Task: estimate the HSE06 with PBE spin-orbit shift and PBE potential alignment result for InP on GaInAs2 at +0.5% strain, cation first (remark: positive if it keeps its carrier in the second material).
Answer: valence band offset 0.426 eV and offset between the conduction band minima 0.412 eV